First-principles data

r²SCAN gives orthorhombic Ca7Ag2Au2 in Imm2 a D(EF) with spin-orbit interaction of 0.67 per eV per atom.

r²SCAN predicts that monoclinic Hf3Zr2Si4 in P2_1/c has a D(EF) with spin-orbit interaction of 0.49 per eV per atom and an atomization energy per atom with SOC of 6.23 eV per atom.

r²SCAN+rVV10 predicts that TaSbS4 in P2/m has a D(EF) with spin-orbit interaction of 0.15 per eV per atom.

r²SCAN gives orthorhombic ordered Ta0.5Nb0.5Mo3 in Amm2 a D(EF) with spin-orbit interaction of 0.41 per eV per atom.

r²SCAN predicts that Rh2PtGa in P4/mmm has a D(EF) with spin-orbit interaction of 0.71 per eV per atom.

r²SCAN predicts that Mg3ZnSn3 in Cmmm has a D(EF) with spin-orbit interaction of 0.36 per eV per atom.

r²SCAN predicts that SrRhIrGa2 in I-4m2 has a D(EF) with spin-orbit interaction of 0.22 per eV per atom.

r²SCAN+rVV10 predicts that Sn3AsTe2 in I4/mmm has a D(EF) with spin-orbit interaction of 0.49 per eV per atom.

r²SCAN predicts that orthorhombic Mg5Rh6Bi in Cmmm has a D(EF) with spin-orbit interaction of 0.34 per eV per atom.

r²SCAN+rVV10 gives hexagonal BaCu3Te3 in P6_3/m a D(EF) with spin-orbit interaction of 0.48 per eV per atom.

r²SCAN gives monoclinic Ca5Sn4 in C2/m a D(EF) with spin-orbit interaction of 0.34 per eV per atom.

r²SCAN+rVV10 predicts that hexagonal TlTaS2 in P6_3/mmc has a D(EF) with spin-orbit interaction of 0.41 per eV per atom.

r²SCAN gives tetragonal BaAu2SnGe in P4/nmm a D(EF) with spin-orbit interaction of 0.44 per eV per atom.

r²SCAN+rVV10 gives Sr4Bi3 in I-43d a D(EF) with spin-orbit interaction of 0.40 per eV per atom.

r²SCAN predicts that hexagonal Mg3NiIr2In3 in P-62m has a D(EF) with spin-orbit interaction of 0.42 per eV per atom.

r²SCAN gives Pr3Au6Sn5 in Pmmn a D(EF) with spin-orbit interaction of 0.36 per eV per atom.